Within DFT-HSE06, Sn2BiScSe2S3 (space group Cm, #8) is found to have a min. Sc–1NN distance of 2.525 Å and a distance from Sc to its farthest first-shell neighbor of 2.876 Å.